DFT results

Crystal, Symmetry, Case, Method, Result
Ba4TeS3, "Cmmm, orthorhombic", for T = 600 K, r²SCAN+rVV10, a-axis κph within one 100 nm crystallite 1.1 W/(m K); intragrain lattice thermal conductivity along b for a grain size of 100 nm 0.91 W/(m K); lattice thermal conductivity along the c axis within a single 100 nm grain 1.1 W/(m K)
Sm2ZrS5, "Pnma, orthorhombic", for T = 600 K, r²SCAN, a-axis κph within one 100 nm crystallite 0.99 W/(m K); intragrain lattice thermal conductivity along b for a grain size of 100 nm 1.6 W/(m K); lattice thermal conductivity along the c axis within a single 100 nm grain 1.3 W/(m K)
SrDy2O4, "Pnma, orthorhombic", for T = 600 K, r²SCAN, a-axis κph within one 100 nm crystallite 1.5 W/(m K); intragrain lattice thermal conductivity along b for a grain size of 100 nm 3.1 W/(m K); lattice thermal conductivity along the c axis within a single 100 nm grain 1.4 W/(m K)
Ba3(BO3)As, "P63/mmc, hexagonal", for T = 300 K, r²SCAN, a-axis κph within one 100 nm crystallite 1.4 W/(m K); intragrain lattice thermal conductivity along b for a grain size of 100 nm 1.4 W/(m K); lattice thermal conductivity along the c axis within a single 100 nm grain 0.92 W/(m K)
Co3V2O8, Cmc21, at 600 K, r²SCAN+U, a-axis κph within one 100 nm crystallite 2.9 W/(m K); intragrain lattice thermal conductivity along b for a grain size of 100 nm 2.5 W/(m K); lattice thermal conductivity along the c axis within a single 100 nm grain 3.0 W/(m K)
melilite-type K2CoV2O7, -, for T = 300 K, r²SCAN+U, a-axis κph within one 100 nm crystallite 1.1 W/(m K); intragrain lattice thermal conductivity along b for a grain size of 100 nm 1.1 W/(m K); lattice thermal conductivity along the c axis within a single 100 nm grain 0.56 W/(m K)
MnGeS3, "P21/c, monoclinic", for T = 300 K, r²SCAN+rVV10, a-axis κph within one 100 nm crystallite 0.50 W/(m K); intragrain lattice thermal conductivity along b for a grain size of 100 nm 0.75 W/(m K); lattice thermal conductivity along the c axis within a single 100 nm grain 2.9 W/(m K)
SrIn2As2, "P63/mmc, hexagonal", for T = 600 K, r²SCAN+rVV10, a-axis κph within one 100 nm crystallite 2.1 W/(m K); intragrain lattice thermal conductivity along b for a grain size of 100 nm 2.1 W/(m K); lattice thermal conductivity along the c axis within a single 100 nm grain 1.5 W/(m K)
WMoSe2S2, "P-3m1, trigonal", for T = 300 K, r²SCAN+rVV10, a-axis κph within one 100 nm crystallite 31 W/(m K); intragrain lattice thermal conductivity along b for a grain size of 100 nm 31 W/(m K); lattice thermal conductivity along the c axis within a single 100 nm grain 0.58 W/(m K)
B2SO6, "Ibam, orthorhombic", for T = 600 K, r²SCAN, a-axis κph within one 100 nm crystallite 4.1 W/(m K); intragrain lattice thermal conductivity along b for a grain size of 100 nm 3.6 W/(m K); lattice thermal conductivity along the c axis within a single 100 nm grain 5.0 W/(m K)
fluorapatite (pentacalcium fluoride triphosphate), -, for T = 300 K, r²SCAN, a-axis κph within one 100 nm crystallite 1.3 W/(m K); intragrain lattice thermal conductivity along b for a grain size of 100 nm 1.3 W/(m K)
In3AsSe3, "Cm, monoclinic", for T = 300 K, r²SCAN+rVV10, a-axis κph within one 100 nm crystallite 1.3 W/(m K); intragrain lattice thermal conductivity along b for a grain size of 100 nm 2.8 W/(m K); lattice thermal conductivity along the c axis within a single 100 nm grain 1.2 W/(m K)
SrAuF4, "I4/mcm, tetragonal", for T = 300 K, r²SCAN, a-axis κph within one 100 nm crystallite 2.5 W/(m K); intragrain lattice thermal conductivity along b for a grain size of 100 nm 2.5 W/(m K); lattice thermal conductivity along the c axis within a single 100 nm grain 3.2 W/(m K)
CeCrS3, "Pnma, orthorhombic", for T = 300 K, r²SCAN, a-axis κph within one 100 nm crystallite 1.9 W/(m K); intragrain lattice thermal conductivity along b for a grain size of 100 nm 5.8 W/(m K); lattice thermal conductivity along the c axis within a single 100 nm grain 2.0 W/(m K)
K2Zr(IO3)6, "R-3, rhombohedral", for T = 300 K, r²SCAN, a-axis κph within one 100 nm crystallite 1.1 W/(m K); intragrain lattice thermal conductivity along b for a grain size of 100 nm 1.1 W/(m K); lattice thermal conductivity along the c axis within a single 100 nm grain 1.1 W/(m K)
Bi2Hg3S2Cl8, C2/m, at 300 K, r²SCAN+rVV10, a-axis κph within one 100 nm crystallite 0.80 W/(m K); intragrain lattice thermal conductivity along b for a grain size of 100 nm 0.72 W/(m K); lattice thermal conductivity along the c axis within a single 100 nm grain 0.58 W/(m K)